First-principles data

OPScSr (space group Pmc2₁) by r2SCAN meta-GGA => largest linear electro-optic coefficient 6.77 pm/V, maximum electro-optic figure of merit n³r 79.6 pm/V, maximum n³r/ε with ε along the applied field 8.02 pm/V